{"compound": "Li5V(PO4)2F2", "space_group": "P21/c", "method": "r2SCAN+U", "formation energy relative to the convex hull [meV per atom]": 5, "ρ [g/cm3]": 2.94}
{"compound": "monoclinic K3CeAc2S6", "space_group": "C2/m", "method": "r2SCAN+rVV10", "formation energy relative to the convex hull [meV per atom]": 4, "cohesive energy of the solid [eV atom⁻¹]": 4.94, "ρ [g/cm3]": 4.20, "heat of formation with spin-orbit effects included [eV atom⁻¹]": -2.170}
{"compound": "BiCuP2Se6", "space_group": "P-31c", "method": "r2SCAN+rVV10", "formation energy relative to the convex hull [meV per atom]": 18, "cohesive energy of the solid [eV atom⁻¹]": 3.21, "ρ [g/cm3]": 5.45, "heat of formation with spin-orbit effects included [eV atom⁻¹]": -0.183}
{"compound": "orthorhombic Rb2MgSn", "space_group": "Cmcm", "method": "r²SCAN", "formation energy relative to the convex hull [meV per atom]": 0.0, "cohesive energy of the solid [eV atom⁻¹]": 1.85, "ρ [g/cm3]": 3.01, "heat of formation with spin-orbit effects included [eV atom⁻¹]": -0.234}
{"compound": "orthorhombic Pb2SBr2", "space_group": "Cmcm", "method": "r2SCAN+rVV10", "formation energy relative to the convex hull [meV per atom]": 29, "cohesive energy of the solid [eV atom⁻¹]": 3.32, "ρ [g/cm3]": 6.51, "heat of formation with spin-orbit effects included [eV atom⁻¹]": -0.773}
{"compound": "orthorhombic SrLaAgS3", "space_group": "Cmcm", "method": "r2SCAN+rVV10", "formation energy relative to the convex hull [meV per atom]": 44, "cohesive energy of the solid [eV atom⁻¹]": 4.99, "ρ [g/cm3]": 4.85}
{"compound": "monoclinic Tl3LaCl6", "space_group": "P21/c", "method": "r2SCAN+rVV10", "formation energy relative to the convex hull [meV per atom]": 65, "cohesive energy of the solid [eV atom⁻¹]": 3.74, "ρ [g/cm3]": 5.00, "heat of formation with spin-orbit effects included [eV atom⁻¹]": -1.774}
{"compound": "LiPaO3", "space_group": "Pnma", "method": "r²SCAN", "formation energy relative to the convex hull [meV per atom]": 55, "cohesive energy of the solid [eV atom⁻¹]": 6.65, "ρ [g/cm3]": 8.68, "heat of formation with spin-orbit effects included [eV atom⁻¹]": -3.378}
{"compound": "tetragonal Tl2ZnGeSe4", "space_group": "I-42m", "method": "r2SCAN+rVV10", "formation energy relative to the convex hull [meV per atom]": 0.0, "cohesive energy of the solid [eV atom⁻¹]": 3.19, "ρ [g/cm3]": 6.94, "heat of formation with spin-orbit effects included [eV atom⁻¹]": -0.499}
{"compound": "triclinic Ac2AgPuO8", "space_group": "P-1", "method": "r²SCAN", "formation energy relative to the convex hull [meV per atom]": 62, "cohesive energy of the solid [eV atom⁻¹]": 5.47, "ρ [g/cm3]": 8.18, "heat of formation with spin-orbit effects included [eV atom⁻¹]": -2.522}
{"compound": "monoclinic C16H20O3S", "space_group": "Cc", "method": "r2SCAN+rVV10", "formation energy relative to the convex hull [meV per atom]": 134, "cohesive energy of the solid [eV atom⁻¹]": 4.76, "ρ [g/cm3]": 1.34}
{"compound": "monoclinic CsSrMnBr5", "space_group": "C2/c", "method": "r2SCAN+U+rVV10", "formation energy relative to the convex hull [meV per atom]": 91, "ρ [g/cm3]": 3.60}
{"compound": "cubic K6O(AsO4)Cl", "space_group": "F-43m", "method": "r²SCAN", "formation energy relative to the convex hull [meV per atom]": 46, "cohesive energy of the solid [eV atom⁻¹]": 3.53, "ρ [g/cm3]": 2.32}
{"compound": "rhombohedral Sr7TeI12", "space_group": "R-3", "method": "r2SCAN+rVV10", "formation energy relative to the convex hull [meV per atom]": 37, "cohesive energy of the solid [eV atom⁻¹]": 3.59, "ρ [g/cm3]": 4.06, "heat of formation with spin-orbit effects included [eV atom⁻¹]": -1.900}
{"compound": "tetragonal Tl4Ca3Cl10", "space_group": "I4/mmm", "method": "r2SCAN+rVV10", "formation energy relative to the convex hull [meV per atom]": 57, "cohesive energy of the solid [eV atom⁻¹]": 3.74, "ρ [g/cm3]": 4.18, "heat of formation with spin-orbit effects included [eV atom⁻¹]": -1.973}
{"compound": "monoclinic Sr2RhTeO6", "space_group": "C2/m", "method": "r²SCAN", "formation energy relative to the convex hull [meV per atom]": 87, "cohesive energy of the solid [eV atom⁻¹]": 4.78, "ρ [g/cm3]": 6.04, "heat of formation with spin-orbit effects included [eV atom⁻¹]": -1.938}
{"compound": "trigonal Pd2ZrO6", "space_group": "P-31m", "method": "r²SCAN", "formation energy relative to the convex hull [meV per atom]": 53, "cohesive energy of the solid [eV atom⁻¹]": 4.93, "ρ [g/cm3]": 6.53}
{"compound": "monoclinic Li2AgI3", "space_group": "Cc", "method": "r2SCAN+rVV10", "formation energy relative to the convex hull [meV per atom]": 10, "cohesive energy of the solid [eV atom⁻¹]": 2.79, "ρ [g/cm3]": 4.25, "heat of formation with spin-orbit effects included [eV atom⁻¹]": -0.974}
{"compound": "monoclinic Cs2PdPu3O12", "space_group": "C2/m", "method": "r²SCAN", "formation energy relative to the convex hull [meV per atom]": 72, "cohesive energy of the solid [eV atom⁻¹]": 4.95, "ρ [g/cm3]": 6.84, "heat of formation with spin-orbit effects included [eV atom⁻¹]": -2.299}
{"compound": "YbPtBi", "space_group": "F-43m", "method": "r2SCAN+rVV10", "formation energy relative to the convex hull [meV per atom]": 0.0, "cohesive energy of the solid [eV atom⁻¹]": 4.59, "ρ [g/cm3]": 12.91, "heat of formation with spin-orbit effects included [eV atom⁻¹]": -0.933}
{"compound": "cubic Ca2NH", "space_group": "Fd-3m", "method": "r²SCAN", "formation energy relative to the convex hull [meV per atom]": 0.0, "cohesive energy of the solid [eV atom⁻¹]": 3.77, "ρ [g/cm3]": 2.48}
{"compound": "ZrI5", "space_group": "P-1", "method": "r2SCAN+rVV10", "formation energy relative to the convex hull [meV per atom]": 64, "cohesive energy of the solid [eV atom⁻¹]": 3.03, "ρ [g/cm3]": 4.67, "heat of formation with spin-orbit effects included [eV atom⁻¹]": -0.808}
{"compound": "LiMn3F7", "space_group": "Cmcm", "method": "r2SCAN+U", "formation energy relative to the convex hull [meV per atom]": 64, "ρ [g/cm3]": 3.96}
{"compound": "tetragonal Tl4PuO5", "space_group": "I4/m", "method": "r2SCAN+U", "formation energy relative to the convex hull [meV per atom]": 91, "ρ [g/cm3]": 9.85}